DFT results

Q: What does DFT-HSE06 give for Cu2CdGeSeS3 (Pmn21)?
A: The volume of the conventional unit cell (16 atoms) is 334.4 Å³ and the volume per atom is 20.90 Å³.

Q: What does SevenNet-l3i5 (machine-learned potential) give for Ru4IrRh3Co6 (Pm)?
A: The cell volume is 180.7 Å³ and the number of formula units Z is 1.

Task: estimate the PBE+D3(BJ) result for In3GaSe2S2 (R3m).
Answer: conventional cell volume (hexagonal axes) 633.3 Å³ and number of formula units Z 3

Task: estimate the HISS result for Pd3Cu7 (C2/m).
Answer: unit-cell volume (Z = 2) 259.0 Å³